Computed values

Te substituting for As at the Pt(001)/GaAs(001) interface (at a coverage of 1.56 × 10¹⁴ atoms cm⁻²) was studied in r²SCAN (remark: a lone dopant may differ; an idealized interface; this method failed its lab check on Si and Ge), where its relative energy (As site in bulk-like GaAs vs. main interface site) equals 1.25 eV, its energy with respect to the principal interfacial site when replacing As in the eighth atomic plane of GaAs equals 0.89 eV, its total energy with the impurity replacing As in the fourth atomic layer of GaAs minus that with it at the main interface site equals 0.35 eV and its dopant energy on the As lattice site in the second GaAs atomic layer from the interface, relative to the primary interface site equals 0.00 eV.
Within r²SCAN, In in place of Si at the interface of PtSi(110) on Si(111) (1.3×10¹⁴ per cm²) (remark: an idealized interface; this method failed its lab check) is found to have an E(Si site, interior of Si) − E(main interface site) of 2.01 eV, a relative energy ΔE (Si site, Si atomic layer 6, main interface site = 0) of 1.92 eV, an energy change on moving the impurity from the main interface site to a substitutional site in the third atomic layer of Si of 1.65 eV, a relative energy E_rel on a lattice site in the 1st atomic plane of Si (main interface site taken as zero) of 1.01 eV, an energy on the Si site in the first atomic layer of PtSi relative to the main interface site of 0.00 eV and a solute energy measured from the principal interface site (substitutional for Si, third PtSi atomic plane) of 0.72 eV.
Within HSE06, Se in place of Ge or Si at the interface of NiSi0.5Ge0.5(10-1) on Si0.5Ge0.5(111) (1.88×10¹⁴ per cm²) (remark: an idealized interface; the same calculation in r2SCAN failed its lab check) is found to have a relative energy (Ge site in bulk-like Si₀.₅Ge₀.₅ vs. main interface site) of 2.69 eV, a solute energy measured from the principal interface site (substitutional for Ge, third Si₀.₅Ge₀.₅ atomic plane) of 1.95 eV, an energy on the Ge site in the first atomic layer of NiSi₀.₅Ge₀.₅ relative to the main interface site of 0.00 eV and a relative energy (Ge site in bulk-like NiSi₀.₅Ge₀.₅ vs. main interface site) of 1.75 eV.
Within r²SCAN, interstitial chlorine at the interface between C49-TiSi₂(131) and Si(111) (at a coverage of 1.3 × 10¹⁴ atoms cm⁻²) (remark: another sort of site lies lower; a lone dopant may differ; an idealized interface; this method failed its lab check) is found to have an E_rel of an interstitial in bulk Si vs. the main interface site of 2.30 eV, an interfacial interstitial energy relative to the main interface site of 0.00 eV, a relative energy (Si site in the 2nd Si atomic layer vs. main interface site) of -0.19 eV, an energy difference between the substitutional Si site in the first atomic layer of C49-TiSi₂ and the main interface site (former minus latter) of -0.33 eV, an energy cost of moving the impurity from the main interface site to an interstitial site in bulk C49-TiSi₂ of 5.53 eV and an E_bulk − E_interface for a substitutional dopant on the Si site of C49-TiSi₂, with E_interface taken at the main interface site of 2.48 eV.
P_Si substitutional impurity at the NiSi₂(001)∥Si(001) interface (at a coverage of 1.69 × 10¹⁴ atoms cm⁻²) was studied in r²SCAN (remark: an idealized interface; this method failed its lab check), where its E(Si site, interior of Si) − E(main interface site) equals 0.30 eV, its ΔE (substituting for Si in Si atomic layer 7, with respect to the main interfacial site) equals 0.25 eV, its energy change on moving the impurity from the main interface site to a substitutional site in the third atomic layer of Si equals 0.00 eV, its relative energy (Si site in the 2nd Si atomic layer vs. main interface site) equals 0.12 eV, its relative energy E_rel on a lattice site in the 1st atomic plane of Si (main interface site taken as zero) equals 0.12 eV and its dopant energy on the Si lattice site in the second NiSi₂ atomic layer from the interface, relative to the primary interface site equals 0.25 eV.
Within r²SCAN, Se in place of Si at the interface of TiSi(010) on Si(110) (1.59×10¹⁴ per cm²) (remark: the contact is strongly strained; an idealized interface; this method failed its lab check) is found to have an E(Si site, interior of Si) − E(main interface site) of 2.30 eV, an energy change on moving the impurity from the main interface site to a lattice site in the fifth silicon atomic layer of 2.25 eV, an energy change on moving the impurity from the main interface site to a substitutional site in the third atomic layer of Si of 1.74 eV, a relative energy E_rel on a lattice site in the 1st atomic plane of Si (main interface site taken as zero) of 0.00 eV and a relative energy (Si site in bulk-like TiSi vs. main interface site) of 1.64 eV.
NiGe(212)/Ge(001) interface with As substituted for Ge (at a coverage of 1.55 × 10¹⁴ atoms cm⁻²) was studied in HSE06 (remark: the contact is strongly strained; an idealized interface; the same calculation in r2SCAN failed its lab check), where its E(Ge site, interior of Ge) − E(main interface site) equals 0.93 eV, its energy change on moving the impurity from the main interface site to a substitutional site in the third atomic layer of Ge equals 0.20 eV, its relative energy E_rel on a lattice site in the 1st atomic plane of Ge (main interface site taken as zero) equals 0.00 eV and its relative energy (Ge site in bulk-like NiGe vs. main interface site) equals 0.27 eV.
Within r²SCAN, Ge_Ga or Ge_In at the In₀.₂₅Ga₀.₇₅As/GaAs(001) interface (at a coverage of 1.56 × 10¹⁴ atoms cm⁻²) is found to have a relative energy (Ga site in bulk-like GaAs vs. main interface site) of 0.04 eV, an energy change on moving the impurity from the main interface site to the Ga site in the 7th atomic layer of GaAs of 0.04 eV, a solute energy measured from the principal interface site (substitutional for Ga, third GaAs atomic plane) of 0.00 eV, an energy on the Ga site in the first atomic layer of GaAs relative to the main interface site of 0.00 eV, a dopant energy on the Ga lattice site in the second In₀.₂₅Ga₀.₇₅As atomic layer from the interface, relative to the primary interface site of 0.00 eV and a relative energy (Ga site in bulk-like In₀.₂₅Ga₀.₇₅As vs. main interface site) of -0.04 eV.
Be in place of Ga at the interface of Pd(001) on GaN(0001) (1.42×10¹⁴ per cm²) was studied in HSE06 (remark: a lone dopant may differ; an idealized interface; the same calculation in r2SCAN failed its lab check on Si and Ge), where its relative energy (Ga site in bulk-like GaN vs. main interface site) equals 1.06 eV, its solute energy measured from the principal interface site (substitutional for Ga, third GaN atomic plane) equals 0.29 eV and its energy on the Ga site in the first atomic layer of GaN relative to the main interface site equals 0.00 eV.
Within HSE06, substitutional Ge on the Si site at the CoSi₂(001)/Si(001) interface, sevenfold structure (at a coverage of 1.69 × 10¹⁴ atoms cm⁻²) (remark: the contact is strongly strained; an idealized interface; the same calculation in r2SCAN failed its lab check) is found to have an E(Si site, interior of Si) − E(main interface site) of 0.03 eV, an energy change on moving the impurity from the main interface site to a substitutional site in the third atomic layer of Si of 0.00 eV and a relative energy (Si site in bulk-like CoSi₂ vs. main interface site) of 0.62 eV.
Within HSE06, Te in place of Sb at the interface of InAs on GaSb(001) (1.33×10¹⁴ per cm²) is found to have a relative energy (Sb site in bulk-like GaSb vs. main interface site) of 0.16 eV, a solute energy measured from the principal interface site (substitutional for Sb, third GaSb atomic plane) of 0.13 eV and an energy on the Sb site in the first atomic layer of GaSb relative to the main interface site of 0.00 eV.
interstitial oxygen segregated at the TiN(111)/Si(111) interface (at a coverage of 1.95 × 10¹⁴ atoms cm⁻²) was studied in r²SCAN (remark: another sort of site lies lower; the contact is strongly strained; a lone dopant may differ; an idealized interface; this method failed its lab check), where its E_rel of an interstitial in bulk Si vs. the main interface site equals 1.02 eV, its interfacial interstitial energy relative to the main interface site equals 0.00 eV, its substitutional site energy on the Si site at the interface, relative to the main interface site equals -0.17 eV and its energy of an interstitial in TiN away from the interface, relative to the main interface site equals 6.55 eV.
Within HSE06, WSi₂(110)/Si(001) interface with S substituted for Si (at a coverage of 1.12 × 10¹⁴ atoms cm⁻²) (remark: an idealized interface; the same calculation in r2SCAN failed its lab check) is found to have an E(Si site, interior of Si) − E(main interface site) of 2.42 eV, an energy change on moving the impurity from the main interface site to a substitutional site in the third atomic layer of Si of 0.68 eV, a relative energy E_rel on a lattice site in the 1st atomic plane of Si (main interface site taken as zero) of 0.21 eV, an energy on the Si site in the first atomic layer of WSi₂ relative to the main interface site of 0.00 eV and a relative energy (Si site in bulk-like WSi₂ vs. main interface site) of 2.68 eV.